CaSn2S3 (I4/mmm), Bi substituting for Sn, 1 in 10 by r2SCAN+SOC -> calculated E_gap (HOMO-LUMO) 0.000 eV
CaMnO₄Sn (Imma, no. 74), T = 600 K by r2SCAN+U -> lattice contribution to the thermal conductivity 3.6 W/mK, lattice thermal conductivity κ_pure of isotopically pure material 3.6 W/mK, lattice thermal conductivity at a grain size of 100 nm 2.9 W/mK, lattice thermal diffusivity 1.2 mm²/s, isochoric volumetric heat capacity 2.85 MJ/(m³ K), anharmonic linewidth/frequency (heat-capacity-weighted, %) 5.6
Ca₂La₂Rh (P4/mmm, no. 123) by r2SCAN -> G-modulus 17.3 GPa, E-modulus 44.5 GPa, transverse contraction ratio 0.29, ρ 4.16 g/cc, modulus of hydrostatic compression 34.5 GPa, elastic anisotropy (universal index) 0.31
AlCu₂Pt₈ (C2/m, no. 12) by r2SCAN -> electronic density of states N(E_F) with SO coupling 0.72 per eV per atom, atomisation energy per atom including spin-orbit effects 5.08 eV per atom
GeIn₂S (I-42d, no. 122) by r2SCAN+rVV10 -> upper limit of the phonon spectrum 273 cm⁻¹, highest longitudinal-optic mode frequency at the Brillouin zone centre 273 cm⁻¹, ⟨ω_ph⟩ 156 cm⁻¹, Debye temperature from the mean phonon frequency 299 K, largest gap in the vibrational density of states (VDOS) 32 cm⁻¹, vibrational energy at 0 K 29.0 meV atom⁻¹
orthorhombic Y2W3O12 (Pbcn), Mg on Y's site by HSE06 (remark: further charges may be stable) -> acceptor ionization energy (0/-) 0.93 eV, trap depth E_c − E_t (0/-) 5.22 eV
o-FeLuO₃ by HSE06 -> calculated energy gap 3.70 eV [experimental value: optical gap 2.06 eV (orthorhombic perovskite, powder, direct-transition Tauc fit, UV-vis absorbance)]
AlB2-type gadolinium diboride by r2SCAN -> ρλ along the worst axis 11.6 ×10⁻¹⁶ Ω m², spin polarisation of the current 34 %
anti-Th3P4-type Gd₄Sb₃ by r2SCAN+rVV10 -> gadolinium 5d density of states at the Fermi energy per eV per gadolinium atom 0.22, gadolinium 4f density of states at the Fermi energy per eV per gadolinium atom 0.001, antimony 5s density of states at the Fermi energy per eV per antimony atom 0.002, antimony 5p density of states at the Fermi energy per eV per antimony atom 0.035
F₅GdK₂ (Pnma, no. 62) by r2SCAN and HSE06 -> max. polar LO freq. 444 cm⁻¹
BaPTe3 (P21/c) by HSE06 -> calculated lowest direct bandgap 1.92 eV, calculated fundamental gap including spin–orbit effects 1.72 eV, calculated E_g^dir (with SOC) 1.86 eV
AlGaGe₂Li₂ (P-4m2, no. 115) by r2SCAN -> volume 17.7 Å3/atom